La8CuIn2 [C2/m]; DFT-r2SCAN; shear modulus 15.1 GPa; Young's modulus 40.1 GPa; Poisson ratio 0.33; density 6.66 g/cm³; hydrostatic bulk modulus 38.0 GPa; universal anisotropy index 0.73
CaPt₃O₆ [No. 65]; DFT-r2SCAN; shear modulus 72.7 GPa; Young's modulus 195 GPa; Poisson ratio 0.34; density 10.1 g/cm³; hydrostatic bulk modulus 206 GPa; universal anisotropy index 0.78
KMgAs [No. 129]; r2SCAN+rVV10; shear modulus 20 GPa; Young's modulus 51 GPa
Y₃TaN₄ [No. 65]; DFT-r2SCAN; shear modulus 151 GPa; Young's modulus 366 GPa; Poisson ratio 0.21; density 7.90 g/cm³; hydrostatic bulk modulus 209 GPa; universal anisotropy index 0.06